Simulation summary

At the DFT-r2SCAN level, Fe₂Si (iron silicide) (space group P6₃/mmc) (remark: another spin order may be lower) shows a M_tot of 4.19 μB per formula unit.
According to r2SCAN+rVV10, TlCu₄Te₄ (thallium copper telluride) (space group C2/m) has a M_tot of 0.00 μB per formula unit.
According to DFT-r2SCAN, CdInGaSe₄ (cadmium indium gallium selenide) (space group I4̄) has a M_tot of 0.00 μB per formula unit.
According to DFT-PBEsol, PtSbTe (space group P2₁3) has a M_tot of 0.00 μB per formula unit.
At the r2SCAN+U level, MnHgCu₃AsO₆ (space group C2) shows a M_tot of 0.00 μB per formula unit.
According to DFT-PBE, the Fe-Pt-Ni compound FePtNi₂ (space group C2/m) (remark: another spin order may be lower) has a M_tot of 4.50 μB per formula unit.
At the PBE+U level, ScTl₃V₂O₈ (scandium thallium vanadium oxide) (space group P3̄m1) shows a M_tot of 0.00 μB per formula unit.
According to DFT-r2SCAN, SrB₂S₄ (space group R3̄) has a M_tot of 0.00 μB per formula unit.
According to DFT-PBEsol, MnFeGa₄O₈ (manganese iron gallium oxide) (space group F4̄3m) (remark: not the ground state) has a M_tot of 9.05 μB per formula unit.
According to DFT-r2SCAN, CrGeO₃ (space group P3̄1m) has a M_tot of 0.00 μB per formula unit.
At the DFT-r2SCAN level, Ag₆IrF₁₂ (silver iridium fluoride) (space group R3̄) shows a M_tot of 3.00 μB per formula unit.
According to HSE06+D3, LaSnO (lanthanum tin oxide) (space group P4/nmm) has a M_tot of 0.00 μB per formula unit.
At the DFT (LDA) level, Lu₃Ir₄Si₄ (lutetium iridium silicide) (space group Immm) shows a M_tot of 0.00 μB per formula unit.
At the DFT-r2SCAN level, V₄Ba₇KO₁₆TeI (space group Cm) shows a M_tot of 0.00 μB per formula unit.
At the r2SCAN+SOC level, Ti₃AuN (titanium gold nitride) (space group Pm3̄m) shows a M_tot of 1.06 μB per formula unit.
According to TM, the Mn-Ni-Al compound MnNi₂Al₃ (space group P4/mmm) (remark: doubtful) has a M_tot of 2.26 μB per formula unit.
According to DFT-PBEsol, the Ni-Co-Al compound Ni₂Co₄Al₃ (space group P3̄m1) (remark: another spin order may be lower) has a M_tot of 4.05 μB per formula unit.
According to r2SCAN+rVV10, K2Zn3O4 (space group C2/c) has a M_tot of 0.00 μB per formula unit.
At the DFT-PBEsol level, the Fe-Ru compound FeRu₃ (space group C2/m) (remark: not the ground state) shows a M_tot of 1.28 μB per formula unit.
At the DFT-r2SCAN level, LuRuB₂ (lutetium ruthenium boride) (space group Pnma) shows a M_tot of 0.00 μB per formula unit.
At the DFT-r2SCAN level, NaTiF5 (space group I212121) shows a M_tot of 0.00 μB per formula unit.
At the DFT-PBE level, NaBe₄As₃ (sodium beryllium arsenide) (space group Cmcm) shows a M_tot of 0.00 μB per formula unit.
At the DFT-r2SCAN level, LaCuAl₄Ge₂ (lanthanum copper aluminum germanide) (space group R3̄m) shows a M_tot of 0.00 μB per formula unit.
According to DFT-PBEsol, ScHfCo2 (space group Fm-3m) has a M_tot of 0.81 μB per formula unit.